Calculations on Ni₅Pt₄ (I4/mmm, tetragonal) with r2SCAN yield a ρ of 15.41 g/cc, a ΔE vs. competing phases of 24 meV/atom, an E_coh per atom of 5.21 eV/atom and a density of states at the Fermi energy of 1.22 per eV per atom. With r2SCAN, we obtain for MoNiRu (P21/m) a 4d orbital population per Mo atom (occupied states) of 5.2, a normalized first moment of the occupied Mo 4d projected density of states about E_F of -2.81 eV, a 3d orbital population per Ni atom (occupied states) of 8.8, a normalized first moment of the occupied Ni 3d projected density of states about E_F of -2.06 eV, a 4d orbital population per Ru atom (occupied states) of 7.2 and a normalized first moment of the occupied Ru 4d projected density of states about E_F of -2.99 eV.